Computed values

DFT-r2SCAN run on sodium manganese chloride Na₂Mn₃Cl₈ in C2/m, no. 12 finished: ΔE_f = -1.72 eV/atom
DFT-PBE run on gamma-ZrH, strained +0.75% in shear between [001] and [100] finished: average DOS within approximately ±0.2 eV of the Fermi level = 0.541 states/eV per atom, mean Fermi velocity ⟨v_F⟩ = 3.114 10⁵ m/s, free-carrier plasma energy averaged over all directions = 3.973 eV, mean ρ_0 × λ over crystal directions = 12.97 10⁻¹⁶ Ω m², strain energy per atom = 0.108 meV atom⁻¹, τ = 0.359 GPa
DFT-PBEsol run on intermetallic PtCuAl₃ in P3m1, no. 156 finished: volume per atom = 15.3 A^3/atom
r2SCAN+rVV10 run on silver zinc indium telluride AgZn₂InTe₄ in I4̄2m, no. 121 finished: theoretical density = 5.85 g/cc, decomposition energy (negative if stable) = 10 meV atom⁻¹, cohesion energy = 2.82 eV/atom
DFT-r2SCAN run on AlB2-type MoB₂, at 20 GPa finished: average DOS within approximately ±0.2 eV of the Fermi level = 0.438 states/eV per atom, mean Fermi velocity ⟨v_F⟩ = 7.201 10⁵ m/s
CHGNet 0.3.0 (machine-learned potential) run on hexagonal WC in P-6m2, +2.25% biaxial strain in the (10-10) plane, other dimensions held finished: lowest zone-center optical phonon frequency (negative if imaginary) = 299.8 1/cm
r2SCAN+rVV10 run on GdSbTe in P4/nmm, no. 129 finished: total magnetic moment per atom = 0.00 μ_B/atom
r2SCAN+rVV10 with independent particles and HSE06's gap run on potassium tin bromide KSn₂Br₅ in I4/mcm, no. 140 finished: ion-clamped dielectric constant within the independent-particle approximation (IPA) = 5.02, reciprocal dispersive power = 11.4, polarization anisotropy of the absorption onset = 0.39 eV, maximum theoretical power conversion efficiency (PCE) of a solar absorber layer 500 nm thick = 2.4 %, α at λ = 589 nm = 0.00 per μm